Computed values

r²SCAN predicts that Fr2Cs2CuBr3 (Cmmm) has a conventional cell volume of 809.8 Å³ and a number of atoms in the cell of 16. GGA-PBEsol predicts that antifluorite Ca$_{2}$Ge has a conventional cell volume of 360.6 Å³ and a number of formula units Z of 4. r²SCAN gives MoNb2N3 (Cm) a conventional cell volume of 127.0 Å³ and a number of formula units Z of 2. r2SCANh gives FeO$_{4}$V (Cc, #9) a conventional cell volume of 248.2 Å³ and a number of formula units Z of 4.